{"formula": "PbF3", "sg": "Fm-3m, #225", "xc": "DFT-PBEsol", "unit cell volume [Å³]": 723.3, "number of atoms in the cell": 32}
{"formula": "NiWO4", "sg": "P2/c, #13", "xc": "MACE-MPA-0 (machine-learned potential)", "remark": "not the ground state", "cell volume V [Å³]": 135.4, "number of formula units Z": 2}
{"formula": "BaYSe2Cl", "sg": "P4/mmm, #123", "xc": "mBEEF", "unit cell volume (5 atoms) [Å³]": 159.8}
{"formula": "Pb3Hg3Se2Te4", "sg": "P3m1, #156", "xc": "DFT-PBEsol", "volume of the unit cell (12 atoms) [Å³]": 452.9}